| Crystal | Symmetry | Theory | Result |
|---|---|---|---|
| V6Ag3C4 | P-31m | DFT-r2SCAN | unit cell volume (26 atoms) 308.6 Å³; volume per atom 11.87 Å³ |
| cubic CdRhNiTl | F4̄3m, #216 | rMS-RPBEl | unit cell volume 260.6 Å³; number of atoms in the cell 16 |
| hexagonal TmTa₃O₆ | P6̄2m, #189 | DFT-PBE | cell volume 127.3 Å³; number of formula units Z 1 |
| orthorhombic Be₁₁Si₂B₆ | C222, #21 | DFT-PBE | volume of the unit cell 309.3 Å³; number of atoms in the cell 38; volume per atom 8.140 Å³ |
| cubic Ir₂ZnSi | Fm3̄m, #225 | DFT-r2SCAN | unit cell volume (16 atoms) 209.6 Å³; volume per atom 13.10 Å³ |
| trigonal B₄P₂AsSb | P3m1, #156 | optPBE-vdW | cell volume V 112.8 Å³; number of formula units Z 1 |
| orthorhombic Pt₃Se | Cmcm, #63 | DFT-PBEsol | cell volume V (Z = 4) 259.6 Å³ |
| monoclinic Th₂SeS₅ | Pm, #6 | rVV10 | unit cell volume 214.6 Å³; number of formula units Z 1 |